DFT results

Calculations on the (001) surface of C6H8Cl2CuN2 (C2/m) (ending in 2 H over 2 H, from the bulk band edges) with r²SCAN+rVV10 yield a valence band maximum below the vacuum level of 5.2 eV. With r²SCAN+U+rVV10, we obtain for MnGe2F6 (C2/c) a hole effective mass at 6 degrees from the direction perpendicular to the bc plane of 1.4 mₑ, a hole band mass in a direction inclined at 6° to [001] of 3.4 mₑ and an effective hole mass parallel to b of 4.6 mₑ. With DFT (r2SCAN), we obtain for BaC2O2N2 (R-3c) a V_zz(C) of 3.12 ×10²¹ V/m², an EFG asymmetry (C) of 0.16, a V_zz(O) of 11.9 ×10²¹ V/m², an EFG asymmetry (O) of 0.98, a magnitude of C_Q(O) of 7.35 MHz and an O NQR frequency ν_NQR (highest line) of 1.95 MHz. Calculations on Zr4Ta3 (I4/mmm) with DFT (r2SCAN) yield an unscreened free-carrier plasma energy ħω_p of 5.10 eV, a smallest principal Drude plasma energy ħω_p of 3.40 eV, an energy of the lowest plasmon mode of 18.54 eV, a −ε′/ε″ (633 nm) of 0.57, a total solar absorptance of an opaque surface of 34 % and a fraction of daylight transmitted by a 10-nm-thick film of 35 %. Calculations on V2Ni5Ir2 (P-1) with DFT (r2SCAN) yield a Drude plasma energy ħΩ_p of 2.86 eV, a √⟨v_F²⟩ of 1.94 ×10⁵ m/s, a product of resistivity and mean free path of 13.0 ×10⁻¹⁶ Ω m², an ω_p,min of 2.43 eV, an ω_p,max of 3.20 eV and a resistivity–mean free path product along the best axis of 10.5 ×10⁻¹⁶ Ω m². With r²SCAN and r²SCAN+rVV10, we obtain for Ag3TaSe2S2 (Cmm2) a refractive index for polarisation parallel to the a-axis of 2.202, an index of refraction for b-polarized light of 2.233 and a refractive index n_c (E ∥ c) of 2.202. With r²SCAN with HSE06 band edges, we obtain for the ZrSi–Si (111) interface, with B segregation (remark: this method failed its lab check) a Schottky barrier height for electrons of 0.78 eV and a Schottky barrier height for holes of 0.34 eV. Calculations on CuZnAuF6 (C2/c) with DFT (r2SCAN) yield a shear modulus of elasticity of 18.7 GPa, a Young's modulus of elasticity of 51.2 GPa, a Poisson ratio of 0.37, a density ρ of 6.13 g/cm³, a modulus of hydrostatic compression of 55.6 GPa and an elastic anisotropy (universal index) of 2.3.